DFT results

Formula, Symmetry, Case, Theory, Result
Ge/Sn0.09375Si0.90625 heterostructure on a (001) Ge substrate, -, -, HSE06 with spin–orbit coupling, E_c(second layer) - E_c(first layer) -0.581 eV; calculated energy gap of the first layer 0.716 eV
In2Pd4LaSr, "P-6m2, #187", "(10-11) face, Sr termination above Pd and, on the other side, In termination above La", r2SCAN, surface energy averaged over both terminations 1.07 J m-2; mean surface stress (f_xx + f_yy)/2 (tension positive) 1.0 N/m
Pt3Ti5, "P63/mcm, #193", "Pt_Ti (q = 0) center (15-fold site), 32-atom cell", LDA, DOS near E_F (about ±0.4 eV) 1.163 states/eV per atom
zinc-blende ZnSe, "F-43m, #216", V_Zn center, HSE06, (0/−1) CTL above the VBM 0.60 eV; (0/−1) CTL below the CBM 1.82 eV; (−1/−2) CTL above the VBM 0.67 eV; (−1/−2) CTL below the CBM 1.75 eV